{"compound": "Ba3 Ge2 Si1 Sn3", "space_group": "R32", "method": "PBE", "unit-cell volume (hexagonal axes, Z = 3) [Å³]": 874.4, "volume per atom [Å³]": 32.38}
{"compound": "Ge2 N8 Si3 Zr1", "space_group": "C2", "method": "PBEsol", "unit-cell volume (28 atoms) [Å³]": 306.9, "volume per atom [Å³]": 10.96}
{"compound": "Ba2Ag3P2I", "space_group": "R-3m", "method": "PBE", "unit-cell volume (hexagonal axes, Z = 3) [Å³]": 697.0}
{"compound": "Cr3 Fe1 Zr2", "space_group": "C2/m", "method": "r²SCAN", "unit-cell volume [Å³]": 194.8, "number of atoms in the cell": 12}
{"compound": "Pd1 Sr1 Tl2", "space_group": "Cmcm", "method": "PBE", "unit-cell volume (Z = 4) [Å³]": 428.6}
{"compound": "Co1 Hf3", "space_group": "P4/mmm", "method": "r²SCAN", "unit-cell volume [Å³]": 74.49, "number of atoms in the cell": 4}
{"compound": "Os1 Ru2 Ti3", "space_group": "P3̄m1", "method": "TPSS", "unit-cell volume [Å³]": 86.79, "number of atoms in the cell": 6}
{"compound": "Al1 I6 In1 Na4", "space_group": "C2/m", "method": "LDA", "unit-cell volume [Å³]": 791.6, "number of formula units Z": 2}
{"compound": "Mg3CdS4", "space_group": "Pm-3m", "method": "LDA", "unit-cell volume (8 atoms) [Å³]": 140.4}
{"compound": "AgGaTe₂ (silver gallium ditelluride)", "space_group": "P4̄m2", "method": "r²SCAN+rVV10", "unit-cell volume [Å³]": 120.7, "number of atoms in the cell": 4, "volume per atom [Å³]": 30.17}
{"compound": "S4 Tl2 Zn3", "space_group": "Ibam", "method": "r²SCAN", "unit-cell volume [Å³]": 827.3, "number of formula units Z": 4}
{"compound": "luzonite-type In₀.₂₅Ga₀.₇₅P", "space_group": "P4̄3m", "method": "r²SCAN+rVV10", "unit-cell volume [Å³]": 171.0, "number of atoms in the cell": 8}
{"compound": "TaP (tantalum monophosphide)", "space_group": "P6̄m2", "method": "PBEsol", "unit-cell volume (2 atoms) [Å³]": 30.99}
{"compound": "Cu4 In1 Ni1", "space_group": "P6/mmm", "method": "PET-OMat-S (machine-learned potential)", "unit-cell volume (Z = 1) [Å³]": 79.80}
{"compound": "Ba1 Sn1 Sr1", "space_group": "Pnma", "method": "r²SCAN", "unit-cell volume (12 atoms) [Å³]": 498.6}
{"compound": "Sb1 Sc3 Se2", "space_group": "C2/c", "method": "r²SCAN", "unit-cell volume [Å³]": 529.4, "number of formula units Z": 4, "volume per atom [Å³]": 22.06}
{"compound": "Mg1 S1 Te2 Zn2", "space_group": "Imm2", "method": "r²SCAN", "unit-cell volume (12 atoms) [Å³]": 320.2, "volume per atom [Å³]": 26.68}
{"compound": "B1 Li1 O3 Sr1", "space_group": "P2₁/c", "method": "r²SCAN0", "unit-cell volume [Å³]": 277.2, "number of formula units Z": 4}
{"compound": "C1 Sb1 Ti2", "space_group": "P6₃/mmc", "method": "r²SCAN", "unit-cell volume [Å³]": 119.4, "number of formula units Z": 2, "volume per atom [Å³]": 14.92}
{"compound": "ordered Ta₂.₅Nb₀.₅Sn", "space_group": "P4̄m2", "method": "r²SCAN", "unit-cell volume (8 atoms) [Å³]": 148.5}
{"compound": "Au1 Cu4 Sn1", "space_group": "C2", "method": "HSE06", "unit-cell volume (Z = 2) [Å³]": 175.1}
{"compound": "Rh1 Ru5 Ta2", "space_group": "Amm2", "method": "MACE-MPA-0 (machine-learned potential)", "unit-cell volume (16 atoms) [Å³]": 238.1}
{"compound": "CuAlTe2", "space_group": "R3m", "method": "PBEsol", "unit-cell volume (hexagonal axes, Z = 3) [Å³]": 323.4, "volume per atom [Å³]": 26.95}
{"compound": "Pb1 Se2 Tl1", "space_group": "R3̄m", "method": "rev-vdW-DF2", "unit-cell volume (hexagonal axes) [Å³]": 343.2, "number of formula units Z": 3}
{"compound": "Ga1 Mn4 Ni15", "space_group": "P4/mmm", "method": "r²SCAN", "unit-cell volume [Å³]": 223.0, "number of formula units Z": 1}
{"compound": "hexagonal molybdenum monophosphide", "method": "r²SCAN", "unit-cell volume (2 atoms) [Å³]": 28.84}
{"compound": "Ag3 Pt2", "space_group": "R3̄m", "method": "PBEsol", "unit-cell volume (hexagonal axes) [Å³]": 236.4, "number of atoms in the cell": 15}
{"compound": "Sc2InSn3", "space_group": "I41/amd", "method": "r²SCAN", "unit-cell volume [Å³]": 557.8, "number of atoms in the cell": 24}
{"compound": "Ag1 Cd2 Ga1 O4", "space_group": "Pmn2₁", "method": "MACE-MPA-0 (machine-learned potential)", "unit-cell volume [Å³]": 250.0, "number of atoms in the cell": 16}
{"compound": "ordered Mg₀.₅Zn₀.₅Se", "space_group": "R3̄m", "method": "LDA", "unit-cell volume (hexagonal axes) [Å³]": 229.4, "number of atoms in the cell": 12, "volume per atom [Å³]": 19.11}
{"compound": "CoNiAs", "space_group": "P-62m", "method": "r²SCAN", "unit-cell volume [Å³]": 106.7, "number of formula units Z": 3, "volume per atom [Å³]": 11.86}
{"compound": "ordered SbTe₀.₅S₂.₅", "space_group": "Cmcm", "method": "r²SCAN+rVV10", "unit-cell volume [Å³]": 955.8, "number of atoms in the cell": 32}